Q: What does r2SCAN+rVV10 give for C16H12N2S2 [P21/m]?
A: The energy above hull (E_hull) is 219 meV atom⁻¹, the cohesive energy is 5.18 eV/atom and the D_calc is 1.59 g/cm³.

Q: What does r2SCAN+rVV10 give for C14H10N2O5 [P21]?
A: The energy above hull (E_hull) is 314 meV atom⁻¹, the cohesive energy is 5.24 eV/atom and the D_calc is 1.62 g/cm³.

Q: What does r2SCAN give for NdO2PmSe [P3m1] (remark: 4f levels left out)?
A: The energy above hull (E_hull) is 1 meV atom⁻¹ and the D_calc is 6.88 g/cm³.

Task: estimate the r2SCAN+rVV10 result for C24H22CuN4O10S2 [P-1].
Answer: energy above hull (E_hull) 217 meV atom⁻¹, cohesive energy 5.02 eV/atom and D_calc 1.82 g/cm³

Experimentally, MgO6P2 (amorphous) has a density of 2.43 g/cm³ (melt-quenched glass).
Q: What does r2SCAN give for MgO6P2 [C2/c]?
A: The energy above hull (E_hull) is 0.0 meV atom⁻¹, the cohesive energy is 5.43 eV/atom and the D_calc is 2.86 g/cm³.

Q: What does r2SCAN+U give for KZnCrF6 [P-31c]?
A: The energy above hull (E_hull) is 3 meV atom⁻¹ and the D_calc is 3.28 g/cm³.

Q: What does r2SCAN give for F7KTl2Zn2 [I4/mmm]?
A: The energy above hull (E_hull) is 0.0 meV atom⁻¹, the cohesive energy is 3.65 eV/atom, the D_calc is 6.45 g/cm³ and the energy of formation including the spin-orbit interaction is -2.445 eV/atom.

Task: estimate the r2SCAN+rVV10 result for P2Rb2Se6Zn [P-1].
Answer: energy above hull (E_hull) 0.0 meV atom⁻¹, cohesive energy 3.18 eV/atom and D_calc 4.09 g/cm³